Simulation summary

We ran r²SCAN+rVV10 on NbPTe3Se (space group P1, No. 1) and found that its volume of the unit cell is 1842 Å³ and its number of formula units Z is 12.
We ran DFT-PBE on high-pressure orthorhombic iron tetraphosphide and found that its conventional cell volume (20 atoms) is 284.2 Å³ and its volume per atom is 14.21 Å³.
We ran DFT-r2SCAN on V3Ru3Ga2 (space group R3m) and found that its conventional cell volume (hexagonal axes, 24 atoms) is 320.7 Å³ and its volume per atom is 13.36 Å³.
When inverse spinel dimagnesium titanate (space group Imma, No. 74) is calculated with DFT-PBEsol, the unit cell volume is 299.4 Å³ and the number of formula units Z is 4.
We ran MACE-MPA-0 (machine-learned potential) on Hf3ZrO8 (space group I-42m, No. 121) and found that its conventional cell volume is 273.7 Å³ and its number of formula units Z is 2.
When Au2AgSn (space group P4/mmm, No. 123) is calculated with DFT-PBEsol, the unit cell volume (4 atoms) is 74.75 Å³.
When Ru3Cu2Al5 (space group P4/mmm, No. 123) is calculated with MACE-MPA-0 (machine-learned potential), the unit-cell volume is 134.6 Å³, the number of atoms in the cell is 10 and the volume per atom is 13.46 Å³.
We ran SevenNet-0 (machine-learned potential) on ordered Sn0.4Ge0.6 (space group C2/m, No. 12) and found that its cell volume is 574.9 Å³ and its number of atoms in the cell is 20.
We ran r²SCAN+D3(BJ) on SrZnO2 (strontium zincate) (space group Pnma, No. 62) and found that its conventional cell volume (Z = 4) is 217.0 Å³.
When Sb (space group Pm-3m) is calculated with MACE-MPA-0 (machine-learned potential), the unit cell volume (1 atom) is 29.97 Å³.
When Zn3STe2 (space group P3m1, No. 156) is calculated with DFT-r2SCAN, the cell volume is 152.9 Å³, the number of formula units Z is 1 and the volume per atom is 25.49 Å³.
We ran DFT-PBEsol on Fe3ZnAl4 (space group Im-3m, No. 229) and found that its cell volume is 191.8 Å³ and its number of atoms in the cell is 16.
We ran PET-OMAD-S (machine-learned potential) on ZrTiAs2Se2 (space group Imm2, No. 44) and found that its conventional cell volume is 225.2 Å³ and its number of atoms in the cell is 12.
When VMo3Se5Te3 (space group P3m1, No. 156) is calculated with r²SCAN+rVV10, the unit cell volume (Z = 1) is 269.7 Å³ and the volume per atom is 22.47 Å³.
When MgCoRhSn (space group F-43m, No. 216) is calculated with DFT-r2SCAN, the conventional cell volume (Z = 4) is 241.9 Å³.
When SrCaCu2Ga2 (space group P-3m1) is calculated with r²SCAN+SOC, the unit-cell volume is 132.2 Å³ and the number of atoms in the cell is 6.